Q: What does HSE06 with spin–orbit coupling give for cubic Ca2Sn (Fm-3m)?
A: The undoped Seebeck coefficient (600 K) is -599 μV/K and the undoped Seebeck coefficient (900 K) is -430 μV/K.

Task: estimate the HSE06 with spin–orbit coupling result for black P (Cmce).
Answer: undoped Seebeck coefficient (c, 300 K) 57 μV/K, undoped Seebeck coefficient (c, 600 K) 37 μV/K and undoped Seebeck coefficient (c, 900 K) 14 μV/K

Q: What does r²SCAN with spin–orbit coupling give for ordered CdTe0.5S0.5 (R3m) (remark: The undoped crystal's own electrons and holes change the coefficient by 10 μV/K or more up to 10¹⁹ per cm³ at 600 K and up to 10¹⁹ at 900 K, and the second set's often at heavier doping and lower temperature too. Those values, of which some even have their sign reversed, hang on the gap, and on giving electrons and holes the same relaxation time. r2SCAN usually makes a gap too narrow. HSE06 gives these bands a gap of 0.59 eV)?
A: The undoped Seebeck coefficient (a, 300 K) is -56 μV/K, the undoped Seebeck coefficient (a, 600 K) is -30 μV/K, the undoped Seebeck coefficient (a, 900 K) is -23 μV/K, the undoped Seebeck coefficient (c, 300 K) is -449 μV/K, the undoped Seebeck coefficient (c, 600 K) is -294 μV/K and the undoped Seebeck coefficient (c, 900 K) is -247 μV/K.

Task: estimate the r²SCAN with spin–orbit coupling result for Y3In3HfSe8 (R-3m) (remark: The undoped crystal's own electrons and holes change the coefficient by 10 μV/K or more up to 10¹⁸ per cm³ at 600 K and up to 10¹⁹ at 900 K, and the second set's often at heavier doping and lower temperature too. Those values hang on the gap, and on giving electrons and holes the same relaxation time. r2SCAN usually makes a gap too narrow. HSE06 gives these bands a gap of 0.60 eV).
Answer: undoped Seebeck coefficient (a, 300 K) -103 μV/K, undoped Seebeck coefficient (a, 600 K) -71 μV/K, undoped Seebeck coefficient (a, 900 K) -53 μV/K, undoped Seebeck coefficient (c, 300 K) 648 μV/K, undoped Seebeck coefficient (c, 600 K) 392 μV/K and undoped Seebeck coefficient (c, 900 K) 310 μV/K

Task: estimate the HSE06 with spin–orbit coupling result for CuAl2AsSe2 (I-4m2).
Answer: undoped Seebeck coefficient (a, 900 K) -582 μV/K and undoped Seebeck coefficient (c, 900 K) -330 μV/K

Q: What does r²SCAN with spin–orbit coupling give for BaPt2S4 (P21/m) (remark: The undoped crystal's own electrons and holes change the coefficient by 10 μV/K or more up to 10¹⁸ per cm³ at 900 K, and the second set's often at heavier doping and lower temperature too. Those values hang on the gap, and on giving electrons and holes the same relaxation time. r2SCAN usually makes a gap too narrow. HSE06 gives these bands a gap of 2.12 eV)?
A: The undoped Seebeck coefficient (best conducting, 900 K) is -476 μV/K, the undoped Seebeck coefficient (second, 900 K) is -529 μV/K and the undoped Seebeck coefficient (third, 900 K) is 106 μV/K.

Q: What does r²SCAN with spin–orbit coupling give for Cu3VTe3S (R3m) (remark: The undoped crystal's own electrons and holes change the coefficient by 10 μV/K or more up to 10¹⁸ per cm³ at 600 K and up to 10¹⁹ at 900 K, and the second set's often at heavier doping and lower temperature too. Those values hang on the gap, and on giving electrons and holes the same relaxation time. r2SCAN usually makes a gap too narrow. HSE06 gives these bands a gap of 0.99 eV)?
A: The undoped Seebeck coefficient (a, 300 K) is 625 μV/K, the undoped Seebeck coefficient (a, 600 K) is 345 μV/K, the undoped Seebeck coefficient (a, 900 K) is 246 μV/K, the undoped Seebeck coefficient (c, 300 K) is 471 μV/K, the undoped Seebeck coefficient (c, 600 K) is 296 μV/K and the undoped Seebeck coefficient (c, 900 K) is 260 μV/K.

Task: estimate the HSE06 with spin–orbit coupling result for CuCo4GaS8 (F-43m).
Answer: undoped Seebeck coefficient (900 K) -329 μV/K

Task: estimate the r²SCAN with spin–orbit coupling result for AgScSnS4 (Imma) (remark: The undoped crystal's own electrons and holes change the coefficient by 10 μV/K or more up to 10¹⁹ per cm³ at 600 K and up to 10²⁰ at 900 K, and the second set's often at heavier doping and lower temperature too. Those values, of which some even have their sign reversed, hang on the gap, and on giving electrons and holes the same relaxation time. r2SCAN usually makes a gap too narrow. HSE06 gives these bands a gap of 0.92 eV).
Answer: undoped Seebeck coefficient (a, 300 K) -577 μV/K, undoped Seebeck coefficient (a, 600 K) -256 μV/K, undoped Seebeck coefficient (a, 900 K) -158 μV/K, undoped Seebeck coefficient (b, 600 K) -32 μV/K and undoped Seebeck coefficient (b, 900 K) -45 μV/K

Task: estimate the r²SCAN with spin–orbit coupling result for CuGaTeSe (Cc) (remark: The undoped crystal's own electrons and holes change the coefficient by 10 μV/K or more up to 10¹⁹ per cm³ at 900 K, and the second set's often at heavier doping and lower temperature too. Those values hang on the gap, and on giving electrons and holes the same relaxation time. r2SCAN usually makes a gap too narrow. HSE06 gives these bands a gap of 1.26 eV).
Answer: undoped Seebeck coefficient (300 K) -728 μV/K, undoped Seebeck coefficient (600 K) -376 μV/K and undoped Seebeck coefficient (900 K) -254 μV/K

Task: estimate the HSE06 with spin–orbit coupling result for NaBaBi (P-62m).
Answer: undoped Seebeck coefficient (300 K) -467 μV/K, undoped Seebeck coefficient (600 K) -298 μV/K and undoped Seebeck coefficient (900 K) -226 μV/K

Q: What does HSE06 with spin–orbit coupling give for LuAuSi (P-6m2)?
A: The undoped Seebeck coefficient (300 K) is -9 μV/K, the undoped Seebeck coefficient (600 K) is -15 μV/K and the undoped Seebeck coefficient (900 K) is -21 μV/K.

Q: What does r²SCAN with spin–orbit coupling give for gamma-MnP4 (remark: The undoped crystal's own electrons and holes change the coefficient by 10 μV/K or more up to 10¹⁸ per cm³ at 600 K and up to 10¹⁹ at 900 K, and the second set's often at heavier doping and lower temperature too. Those values hang on the gap, and on giving electrons and holes the same relaxation time. r2SCAN usually makes a gap too narrow. HSE06 gives these bands a gap of 1.70 eV)?
A: The undoped Seebeck coefficient (best conducting, 600 K) is 512 μV/K, the undoped Seebeck coefficient (best conducting, 900 K) is 380 μV/K, the undoped Seebeck coefficient (second, 600 K) is 185 μV/K, the undoped Seebeck coefficient (second, 900 K) is 114 μV/K, the undoped Seebeck coefficient (third, 600 K) is -316 μV/K and the undoped Seebeck coefficient (third, 900 K) is -210 μV/K.

Task: estimate the r²SCAN with spin–orbit coupling result for TaCoSi (Pnma) (remark: The undoped crystal's own electrons and holes change the coefficient by 10 μV/K or more up to 10²¹ per cm³ at 300 K, up to 10²¹ at 600 K and up to 10²¹ at 900 K, and the second set's often at heavier doping and lower temperature too. Those values, of which some even have their sign reversed, hang on the overlap, and on giving electrons and holes the same relaxation time. HSE06 gives these bands no gap).
Answer: undoped Seebeck coefficient (a, 300 K) 26 μV/K, undoped Seebeck coefficient (a, 600 K) 12 μV/K, undoped Seebeck coefficient (a, 900 K) -11 μV/K, undoped Seebeck coefficient (b, 300 K) 3 μV/K, undoped Seebeck coefficient (b, 600 K) -8 μV/K and undoped Seebeck coefficient (b, 900 K) -9 μV/K

Task: estimate the r²SCAN with spin–orbit coupling result for Sr3Si2P4 (C2/c) (remark: The undoped crystal's own electrons and holes change the coefficient by 10 μV/K or more up to 10¹⁸ per cm³ at 900 K, and the second set's often at heavier doping and lower temperature too. Those values hang on the gap, and on giving electrons and holes the same relaxation time. r2SCAN usually makes a gap too narrow. HSE06 gives these bands a gap of 1.56 eV).
Answer: undoped Seebeck coefficient (best conducting, 600 K) -926 μV/K, undoped Seebeck coefficient (best conducting, 900 K) -658 μV/K, undoped Seebeck coefficient (second, 600 K) -444 μV/K, undoped Seebeck coefficient (second, 900 K) -369 μV/K and undoped Seebeck coefficient (third, 900 K) -206 μV/K

Task: estimate the HSE06 with spin–orbit coupling result for Cu3NbTe3Se (R3m).
Answer: undoped Seebeck coefficient (a, 900 K) 361 μV/K and undoped Seebeck coefficient (c, 900 K) 261 μV/K